crystal	symmetry	system	theory	remark	result
tetragonal Ru₄RhPdAg₆Zn₃Ge₂Si	P4mm	-	DFT (r2SCAN)	-	net magnetization 0.00 μB/atom
cubic La₃Sc₅O₁₂	Ia3̄d	-	DFT (r2SCAN)	-	Bader volume averaged over La sites 18.1 Å³; Bader volume averaged over Sc sites 9.4 Å³; Bader volume averaged over O sites 15.3 Å³
tetragonal TiSb₂	I4/mcm	-	PBEsol with spin–orbit coupling	-	electrical resistivity at 300 K 49.0 μΩ cm
HfTi3Zn2	P4mm	-	DFT (r2SCAN)	-	optical dielectric constant (real part, 633 nm) 5.2; dielectric loss factor ε″ at 633 nm wavelength 28
tetragonal Y₃Pd₂Zn	P4/mmm	-	DFT (r2SCAN)	-	Bader volume averaged over Y sites 16.2 Å³; Bader volume averaged over Pd sites 28.0 Å³; Bader volume averaged over Zn sites 26.1 Å³
tetragonal Sc₅PdAl₄	P4/mmm	-	DFT (r2SCAN)	-	lowest zone-center optical phonon frequency (negative if imaginary) 77.27 cm-1
orthorhombic BaZrO₃	Imma	hole transport	r²SCAN with spin–orbit coupling	-	S (300 K, doping 1e+18 cm⁻³) 748 uV/K; S (300 K, doping 1e+19 cm⁻³) 550 uV/K; S (300 K, doping 1e+20 cm⁻³) 353 uV/K; S (300 K, doping 1e+21 cm⁻³) 164 uV/K
triclinic Be₂AlGaSi₂As₆	P1	-	MACE-MPA-0 (machine-learned potential)	-	formation energy per atom -0.26 eV atom⁻¹
triclinic AgMnF₅	P1̄	-	r²SCAN+U	-	atomic volume 13.8 A^3/atom
rhombohedral BaZrSb₂	R3̄m	Sb-121 Mossbauer data	r²SCAN+rVV10	-	chemical isomer shift of antimony with respect to InSb 0.94 mm/s; Sb Mössbauer quadrupole coupling constant e²qQ 1.20 mm/s; EFG Vzz (Sb) -2.73 ×10²¹ V/m²; (Vxx − Vyy)/Vzz at the Sb site 0.00
trigonal NiZrTeO₆	P3̄1c	-	r²SCAN+U	-	E_hull 141 meV/atom; mass per unit volume 5.87 g/cm³; formation energy with SOC -1.944 eV atom⁻¹
rhombohedral InAl₃Sb₂As₂	R3m	-2.25% biaxial strain parallel to (0001), zero out-of-plane strain	hybrid DFT (HSE06)	-	calculated lowest direct bandgap 0.441 eV; E(ε) − E(0) 13.06 meV/atom; average of the two in-plane principal stresses (tension taken as positive) -3.588 GPa
FeCl₂	-	isolated sheet	r²SCAN+rVV10	-	net magnetization 1.33 μB/atom
amorphous Al57Si36Ca7 oxide	-	-	r²SCAN+rVV10	a learned potential made the glass	dens. 2.70 g/cm³
W3VC4	Cmm2	-	DFT-PBEsol	-	lowest zone-center optical phonon frequency (negative if imaginary) 170.2 cm-1; electron-phonon mass enhancement parameter λ 0.382; electron MFP at 300 K 7.580 nm
orthorhombic Ag₃SbTe₄	Pmn2₁	-	r²SCAN+rVV10	-	elastic tensor component C44 10.1 GPa; elastic tensor component C55 9.3 GPa; elastic tensor component C66 9.1 GPa
(112)-oriented CuAu-I InAlAs₂ surface	-	outermost layer As, subsurface InAl	r²SCAN+rVV10	-	surface formation energy 0.82 J m-2
tetragonal BaPb₂AtF₅	P4/nmm	-	DFT (r2SCAN)	-	nearest-neighbour Pb–F distance 2.28 Å; nearest-neighbour Ba–F distance 2.79 Å; nearest-neighbour Pb–At distance 3.67 Å
tetragonal MnNi₅Al₄	P4/mmm	-	DFT (r2SCAN)	-	optical dielectric constant (real part, 633 nm) -1.5; dielectric loss factor ε″ at 633 nm wavelength 9.0
YNiAu	C2/m	-	DFT (r2SCAN)	-	occupation n_4d per Y atom 2.1; centroid of the occupied Y 4d PDOS (EF = 0) -2.56 eV; occupation n_3d per Ni atom 8.9; centroid of the occupied Ni 3d PDOS (EF = 0) -1.62 eV; occupation n_5d per Au atom 9.6; centroid of the occupied Au 5d PDOS (EF = 0) -5.00 eV
cubic NaErPd₆O₈	Pm3̄	-	hybrid DFT (HSE06)	4f levels left out	calculated minimum direct band gap 0.50 eV
monoclinic CuMgGe₂O₆	C2/c	-	DFT (r2SCAN)	-	elastic tensor component C46 33.5 GPa
C6H3Cl3	C2/c	-1.6% biaxial strain in the (001) plane	PBEsol+D3(BJ)	-	electron effective mass 5.06 m₀
tetragonal Ti₃Ni₂Rh	P4/mmm	-	DFT (r2SCAN)	-	Im ε_inter at ħω = 0.5 eV 79; Im ε_inter at ħω = 0.75 eV 72; Im ε_inter at ħω = 1 eV 45; Im ε_inter at ħω = 1.25 eV 27; Im ε_inter at ħω = 1.5 eV 18; Im ε_inter at ħω = 2 eV 9.8
orthorhombic Al₃InN₂PAs	Pmm2	-	TASK	-	D(E) averaged from about 0.4 eV below to about 0.4 eV above EF 0.084 states/eV per atom
theta-AlF₃	-	Al interstitial (Alᵢ)	DD-RSH-CAM	-	transition level ε(3+/2+) measured from the VBM 8.75 eV; transition level ε(3+/2+) measured down from the CBM 6.54 eV; transition level ε(2+/1+) measured from the VBM 8.79 eV; transition level ε(2+/1+) measured down from the CBM 6.50 eV; transition level ε(1+/0) measured from the VBM 11.70 eV; transition level ε(1+/0) measured down from the CBM 3.59 eV
cubic K₂PtH₆	Fm3̄m	-	DFT (r2SCAN)	-	first-order pressure coefficient of the electronic gap -52.1 meV/GPa; calculated volume deformation potential of the band gap aV 0.95 eV; calculated aV (lowest direct gap) 0.91 eV; modulus of hydrostatic compression 18.3 GPa
monoclinic Ba₂TeS₄	P2₁/m	-	r²SCAN+rVV10 shifted to the HSE06 gap	-	refractive index in the long-wavelength limit 2.54; high-frequency dielectric constant ε∞ 6.43; refractive index at 589 nm 2.86; Δn(λ → ∞) 0.430; birefringence at 589 nm 0.715; direct optical absorption onset E_onset at 1 μm⁻¹ 2.35 eV
cubic PtAu	Pm3̄m	-	PET-OMat-S (machine-learned potential)	-	atomic volume 16.9 A^3/atom
LuVO4	Cmcm	holes	r²SCAN with spin–orbit coupling	-	S (600 K, doping 1e+18 cm⁻³) 800 uV/K; S (600 K, doping 1e+19 cm⁻³) 602 uV/K; S (600 K, doping 1e+20 cm⁻³) 403 uV/K; S (600 K, doping 1e+21 cm⁻³) 208 uV/K
monoclinic Ta₂ZnBr₅Cl	Cm	-	DFT (LDA)	doubtful: the average over energy may be far from the value at the Fermi level itself, and can even change the other way	D(E) averaged from about 0.4 eV below to about 0.4 eV above EF 0.449 states/eV per atom
cubic AgInGa	F4̄3m	-	DFT (r2SCAN)	-	DOS at EF 0.33 per eV per atom